Computed values

Task: estimate the r²SCAN result for t-LaNbO4 (+1.6% biaxial strain in the (001) plane).
Answer: energy relative to the unstrained cell 5.459 meV/atom and mean in-plane stress, positive in tension 3.750 GPa